Ca2Br3Cl (C2/m)
functional: r²SCAN+rVV10
interlayer d-spacing of the bulk: 6.08 Å
minimum interatomic separation between neighbouring layers: 3.90 Å